V<sub>4</sub>AuSiC<sub>2</sub> [P-6m2] by r2SCAN => unit cell volume 94.57 Å³, number of atoms in the cell 8, volume per atom 11.82 Å³
Fe<sub>9</sub>Al<sub>7</sub>In<sub>5</sub> [P1] by r2SCAN => volume of the conventional unit cell 322.4 Å³, number of atoms in the cell 21, volume per atom 15.35 Å³